PtFr2F5 (space group P4/mmm, no. 123) was studied in DFT-PBEsol, where its volume of the conventional unit cell equals 182.9 Å³, its number of atoms in the cell equals 8 and its volume per atom equals 22.86 Å³.
Within DFT (r2SCAN), Au5La2Si3 (space group Ibam, no. 72) is found to have a volume of the conventional unit cell (40 atoms) of 812.8 Å³.
Within DFT-PBEsol, AlGa2LuO6 (space group Cm, no. 8) is found to have a volume of the conventional unit cell of 227.4 Å³ and a number of formula units Z of 2.
Within DFT-PBEsol, MgGeN2 (space group R-3m) is found to have a volume of the conventional unit cell (hexagonal axes) of 113.7 Å³ and a number of formula units Z of 3.
Mg4SrGe3 (space group P4/mmm, no. 123) was studied in PET-OMAD-S (machine-learned potential), where its volume of the conventional unit cell (8 atoms) equals 178.6 Å³ and its volume per atom equals 22.33 Å³.
Ru6Ti2C (space group Fm-3m, no. 225) was studied in DFT (LDA), where its volume of the conventional unit cell (Z = 4) equals 459.3 Å³.
Within PET-MAD-S 1.6+D3(BJ) (machine-learned potential), AlBP2 (space group P-6m2, no. 187) is found to have a volume of the conventional unit cell of 82.15 Å³, a number of atoms in the cell of 4 and a volume per atom of 20.54 Å³.
Within rVV10, chromium arsenide (space group Pnma, no. 62) is found to have a volume of the conventional unit cell (8 atoms) of 127.8 Å³.
Within MS2, Sb6TeO12 (space group R-3) is found to have a volume of the conventional unit cell (hexagonal axes, Z = 3) of 933.9 Å³.
Fe2SiGe (space group P4/mmm, no. 123) was studied in SCAN, where its volume of the conventional unit cell equals 43.28 Å³ and its number of formula units Z equals 1.
Within GAM, Zn2Cu2Pd (space group R-3m, no. 166) is found to have a volume of the conventional unit cell (hexagonal axes) of 211.1 Å³ and a number of formula units Z of 3.
Pt2BaO4 (space group I4_1/a, no. 88) was studied in DFT (r2SCAN), where its volume of the conventional unit cell equals 413.3 Å³ and its number of atoms in the cell equals 28.
Within hybrid DFT (HSE06), C3Si5 (space group R3m) is found to have a volume of the conventional unit cell (hexagonal axes, Z = 3) of 287.9 Å³.
Within MS2, cubic tantalum monocarbide is found to have a volume of the conventional unit cell of 87.94 Å³ and a number of formula units Z of 4.
Si3B2C4S (space group I-4m2, no. 119) was studied in DFT (r2SCAN), where its volume of the conventional unit cell (20 atoms) equals 195.0 Å³ and its volume per atom equals 9.750 Å³.
gallium vanadate (space group P2/c, no. 13) was studied in OFR2, where its volume of the conventional unit cell equals 115.5 Å³ and its number of formula units Z equals 2.
ZnPtBa (space group P-6m2, no. 187) was studied in MACE-MPA-0 (machine-learned potential), where its volume of the conventional unit cell (3 atoms) equals 80.46 Å³.
SrCu4P2 (space group R-3m) was studied in PET-OMat-S (machine-learned potential), where its volume of the conventional unit cell (hexagonal axes) equals 332.3 Å³ and its number of formula units Z equals 3.
Within r2SCAN+rVV10, TlS3Br (space group P-1) is found to have a volume of the conventional unit cell (Z = 2) of 284.9 Å³.
InAu (space group P6_3/mmc, no. 194) was studied in PET-OMat-S (machine-learned potential), where its volume of the conventional unit cell equals 94.24 Å³, its number of formula units Z equals 2 and its volume per atom equals 23.56 Å³.
Within DFT-PBE, InGaO3 (space group R-3) is found to have a volume of the conventional unit cell (hexagonal axes, Z = 6) of 348.8 Å³.
ZnSi2P3 (space group Imm2) was studied in DFT (r2SCAN), where its volume of the conventional unit cell equals 224.4 Å³ and its number of atoms in the cell equals 12.
Within r2SCAN+rVV10, Mn4Sb2Se (space group P42/nmc) is found to have a volume of the conventional unit cell of 347.9 Å³, a number of formula units Z of 2 and a volume per atom of 24.85 Å³.
Within DFT (r2SCAN), IrRuCaAs2 (space group I-4m2, no. 119) is found to have a volume of the conventional unit cell of 187.9 Å³ and a number of atoms in the cell of 10.
spinel V2FeO4 was studied in r2SCAN+D3 (remark: D3 may have made this false), where its volume of the conventional unit cell equals 581.8 Å³ and its number of formula units Z equals 8.
In3BP4 (space group P-43m) was studied in DFT-PBEsol, where its volume of the conventional unit cell equals 169.4 Å³ and its number of atoms in the cell equals 8.
Within PET-OMat-S+D3(BJ) (machine-learned potential), C10H12N2 (space group Cc, no. 9) (remark: doubtful: it relaxed to a cell whose proportions differ from the given one's by over 8%) is found to have a volume of the conventional unit cell of 814.5 Å³ and a number of atoms in the cell of 96.
Within DFT (r2SCAN), CoNd2S (space group Cmcm, no. 63) is found to have a volume of the conventional unit cell (Z = 4) of 386.1 Å³.
Within revTPSS, Zr2Ni6Al5 (space group Pm-3) is found to have a volume of the conventional unit cell of 520.6 Å³ and a number of formula units Z of 3.
Within DFT-PBE, B2 ZnTi is found to have a volume of the conventional unit cell of 31.10 Å³ and a number of formula units Z of 1.
InKI3 (space group R3, no. 146) was studied in DFT (r2SCAN), where its volume of the conventional unit cell (hexagonal axes, 30 atoms) equals 1346 Å³.
La4Ir3Zn (space group Pmm2) was studied in DFT-PBEsol, where its volume of the conventional unit cell equals 190.0 Å³ and its number of atoms in the cell equals 8.